DFT results

formula, space group, functional, remark, result
CaMg2Bi2, P-3m1, PBEsol+D3(BJ), -, unit cell volume 142.0 Å³; number of formula units Z 1; volume per atom 28.41 Å³
Br6InNpRb2, P21/c, r2SCAN+U, -, unit cell volume (20 atoms) 788.2 Å³
Cd2Pb2SSe3, Pm, GGA-PBEsol, -, unit cell volume 196.3 Å³; number of formula units Z 1
Ge5STe4, R3m, GGA-PBEsol, doubtful: two programs disagree under PBEsol, unit cell volume (hexagonal axes) 928.4 Å³; number of formula units Z 3; volume per atom 30.95 Å³